First-principles data

C2SiZr [P6_3mc, No. 186] | DFT-PBEsol | conventional cell volume (8 atoms) 105.6 Å³
AlN [P6_3/mmc, No. 194] | DFT (LDA) | unit-cell volume (Z = 2) 59.01 Å³